Compound; Space group; Case; Theory; Remark; Result
TlPO3; P-421c; -; hybrid DFT (HSE06); -; net magnetization 0.00 μ_B/atom
In0.1875Al0.625Ga0.1875N/In0.125Al0.875N heterostructure on a (0001) GaN substrate; -; -; HSE06 + SOC; this method failed a lab check: barrier for holes; hole barrier from the first layer into the second layer 0.191 eV
tetradymite (Bi2Te2S); -; -; r²SCAN + SOC; The undoped crystal's own electrons and holes change the coefficient by 10 μV/K or more up to 10¹⁸ per cm³ at 300 K, up to 10¹⁹ at 600 K and up to 10²⁰ at 900 K, and the second set's often at heavier doping and lower temperature too. Those values, of which some even have their sign reversed, hang on the gap, and on giving electrons and holes the same relaxation time. r2SCAN usually makes a gap too narrow. HSE06 gives these bands a gap of 0.18 eV; "undoped Seebeck coefficient at 300 K in the density-of-states scattering model -318 uV/K; undoped Seebeck coefficient at 600 K in the density-of-states scattering model -177 uV/K; undoped Seebeck coefficient at 900 K in the density-of-states scattering model -129 uV/K"
RaGeF6; R-3; -; DFT (r2SCAN); -; "average Bader volume of Ra 26.5 Å³; average Bader volume of Ge 5.4 Å³; average Bader volume of F 13.9 Å³"
alpha-cadmium(II) chromate; -; -; hybrid DFT (HSE06); -; "ε_inf 3.63; refr. index 1.90; birefringence 0.132; below-gap reflectance 0.097; optical polarizability 9.58 Å³ per formula unit"
amorphous Ta76Ni12Si12; -; -; DFT (r2SCAN); "a learned potential made the glass; this method failed its lab check"; total thermal conductivity at 600 K 9.52 W/m-K
SrSnSe3; Pnma; at 300 K; r²SCAN+rVV10; -; "lattice contribution to the thermal conductivity 1.7 W/m-K; κ_lat without phonon-isotope scattering 1.7 W/m-K; κ_lat (grain size 100 nm) 1.4 W/m-K; lattice thermal diffusivity (D_lat) 1.1 mm²/s; constant-volume heat capacity 1.55 MJ/(m³ K); heat-capacity-weighted mean anharmonic linewidth relative to frequency (%) 2.0"
Tl6Br5F; C2/m; -; r²SCAN+rVV10; -; "hole mass 9° off [10−1] 0.35 m0; hole mass 11° off [101] 0.47 m0; m*h,b 0.68 m0"